Computed values

MnO₇ReV [R3, rhombohedral] by r²SCAN => unit-cell volume (hexagonal axes, 30 atoms) 554.1 Å³, volume per atom 18.47 Å³
PbSn2 [Fm-3m] by GGA-PBE => unit cell volume 414.5 Å³, number of atoms in the cell 12, volume per atom 34.54 Å³